DFT results

At the HSE06 level, the lutetium gallium oxide LuGaO₃ (space group C2/m) shows a net moment m per formula unit of 0.00 Bohr magnetons.

According to PBEsol, the cesium gallium vanadium arsenide Cs₄GaVAs₄ (space group I222) has a net moment m per formula unit of 0.07 Bohr magnetons.

At the r²SCAN+U level, the iron niobium oxide Fe₅Nb₂O₁₂ (space group P1) (remark: the magnetic order is undecided) shows a net moment m per formula unit of 14.00 Bohr magnetons.

According to r2SCAN, the manganese iron oxide Mn₂Fe₂O₅ (space group C2/m) has a net moment m per formula unit of 0.00 Bohr magnetons.

At the PBE+U level, HgNi3OF6 (space group Cmc21) shows a net moment m per formula unit of 0.00 Bohr magnetons.

According to PBE, the manganese platinum nickel antimonide Mn₃PtNi₂Sb₃ (space group P3m1) has a net moment m per formula unit of 12.00 Bohr magnetons.

At the r2SCAN level, Sc₂NF₃ (space group R-3m) shows a net moment m per formula unit of 0.00 Bohr magnetons.

At the r2SCAN level, the rhodium zirconium silicide Rh₂ZrSi (space group Cmcm) shows a net moment m per formula unit of 0.00 Bohr magnetons.

According to HSE06, the bismuth nickel gallium oxide Bi₁₂NiGa₁₁O₄₈ (space group Cmmm) (remark: the magnetic order is undecided) has a net moment m per formula unit of 3.00 Bohr magnetons.

At the r²SCAN+rVV10 level, the thallium protactinium oxide TlPa₃O₈ (space group P6₃/mmc) shows a net moment m per formula unit of 0.00 Bohr magnetons.

According to PBEsol, intermetallic Sc₂Rh₄PbBi (space group P4/mmm) has a net moment m per formula unit of 0.00 Bohr magnetons.

According to r²SCAN+rVV10, Pb₂InSe₂Br (space group P3m1) has a net moment m per formula unit of 0.00 Bohr magnetons.

At the r²SCAN+rVV10 level, Cd3Te2Se (space group Cc) shows a net moment m per formula unit of 0.00 Bohr magnetons.

At the OFR2 level, Fe4IrNiGe2 (space group P-4m2) (remark: another spin order may be lower) shows a net moment m per formula unit of 9.82 Bohr magnetons.

According to r2SCAN, the lanthanum nickel oxide La₃NiO₄ (space group R-3m) has a net moment m per formula unit of 0.00 Bohr magnetons.

At the r2SCAN level, SrEuH2Cl2 (space group P4mm) shows a net moment m per formula unit of 7.00 Bohr magnetons.